1. Ba2SiSe4 (#11), Al incorporated on the Si sublattice (Al_Si): r2SCAN+rVV10 with HSE06 band edges (remark: further charges may be stable) emission width at 300 K (electron capture at charge 0) 0.41 eV